Computed values

crystal, space group, system, functional, remark, Seebeck coefficient at 600 K (doping 1e+18 per cm³) [μV/K], Seebeck coefficient at 600 K (doping 1e+19 per cm³) [μV/K], Seebeck coefficient at 600 K (doping 1e+20 per cm³) [μV/K], Seebeck coefficient at 600 K (doping 1e+21 per cm³) [μV/K]
monoclinic yttrium copper scandium telluride YCu2ScTe4, P2/m, conduction-band electrons, r2SCAN + SOC, "The undoped crystal's own electrons and holes change the coefficient by 10 μV/K or more up to 10¹⁸ per cm³ at 300 K, up to 10¹⁹ at 600 K and up to 10²⁰ at 900 K, and the second set's often at heavier doping and lower temperature too. Those values, of which some even have their sign reversed, hang on the gap, and on giving electrons and holes the same relaxation time. r2SCAN usually makes a gap too narrow. HSE06 gives these bands a gap of 0.49 eV", 16, -148, -133, -102